Simulation summary

According to r2SCAN+rVV10, PtTl₂As₂S₆ [P3̄] has an EFG tensor eigenvalue Vzz for S of -17.7 ×10²¹ V/m², an electric field gradient asymmetry η at the sulfur nucleus of 0.63, a magnitude of CQ(S) of 29.7 MHz and a max. NQR freq. (S) of 15.8 MHz.
According to r2SCAN, HfMg [R3̄m] has an EFG tensor eigenvalue Vzz for Mg of -1.38 ×10²¹ V/m², an electric field gradient asymmetry η at the magnesium nucleus of 0.00, a magnitude of CQ(Mg) of 6.64 MHz, a max. NQR freq. (Mg) of 1.99 MHz, an EFG tensor eigenvalue Vzz for Hf of 18.0 ×10²¹ V/m² and an electric field gradient asymmetry η at the hafnium nucleus of 0.00.
At the r2SCAN+rVV10 level, NbFe₂Te₃ [P2₁/m] shows an EFG tensor eigenvalue Vzz for Nb of -6.39 ×10²¹ V/m², an electric field gradient asymmetry η at the niobium nucleus of 0.09, a magnitude of CQ(Nb) of 49.5 MHz and a max. NQR freq. (Nb) of 8.24 MHz.
At the r2SCAN level, Zn₂CaRb₂O₄ [C2/m] shows an EFG tensor eigenvalue Vzz for Rb of -3.57 ×10²¹ V/m², an electric field gradient asymmetry η at the rubidium nucleus of 0.40, a magnitude of CQ(Rb) of 11.5 MHz, a max. NQR freq. (Rb) of 5.91 MHz, an EFG tensor eigenvalue Vzz for Ca of 6.54 ×10²¹ V/m² and an electric field gradient asymmetry η at the calcium nucleus of 0.33.